DFT results

HSE06 + spin-orbit coupling gives TaGa3 (space group I4/mmm) a undoped conductivity over relaxation time (300 K) of 83 ×10¹⁸ per Ω m s, a undoped conductivity over relaxation time (600 K) of 86 ×10¹⁸ per Ω m s and a undoped conductivity over relaxation time (900 K) of 94 ×10¹⁸ per Ω m s.
r2SCAN+rVV10 gives a film of cubic ScAs(100) on tetragonal BaO2(001), fit 2 a shortest distance across of 1.80 Å and an interface dipole of -0.184 eV.
r2SCAN gives CaNbO3 (space group Pnma) a plasma energy (a) of 4.2 eV, a plasma energy (b) of 4.0 eV and a plasma energy (c) of 3.9 eV.
r2SCAN+rVV10 predicts that CsHg2VCl8 (space group P-1) has a distance to the next valence band of its spin of 0.07 eV.
r2SCAN+rVV10 predicts that Ba2BiTe4 (space group C2/m) has a mean Bader charge (Ba) of 1.39 e, a mean Bader charge (Bi) of 0.67 e and a mean Bader charge (Te) of -0.86 e.
r2SCAN+rVV10 with HSE06 band edges gives a Se-site vacancy (V_{Se}) in In2TeSe2 (space group I41md) a unpaired electrons (charge +2) of 0.00, a unpaired electrons (charge 0) of 0.00, a unpaired electrons (charge -1) of 1 and a unpaired electrons (charge -2) of 0.00.
r2SCAN+rVV10 predicts that CsCuThSe3 (space group Cmcm) has an energy above hull of 0.0 meV/atom, a cohesive energy of 4.79 eV/atom, a density of 6.11 g/cm³ and a formation energy with spin-orbit coupling of -1.561 eV/atom.
LDA predicts that the (101) YSc2Ir3 surface (space group P4/mmm) (thickness t = 12.3 Å) has a work function of 3.05 eV.
r2SCAN shifted to the HSE06 gap predicts that LaTaON2 (space group Pmc21) has a refractive index at long wavelengths of 2.79, an electronic permittivity of 7.77, a refractive index at 589 nm of 3.03, a birefringence at long wavelengths of 0.269, a birefringence at 589 nm of 0.416 and an onset of direct absorption at 1 per μm of 2.60 eV.
r2SCAN predicts that NbSiO4 (space group I41/amd) has an energy of formation of -2.81 eV/atom.
r2SCAN gives Cr4SnSe8 (space group F-43m) a nearest neighbours (Cr–Se) of 2.48 Å and a nearest neighbours (Sn–Se) of 2.57 Å.
r2SCAN predicts that BaZr(BO3)2 (space group R-3c) has a density of 4.37 g/cm³, an energy above competing phases of -24 meV/atom and a cohesive energy of 6.89 eV/atom.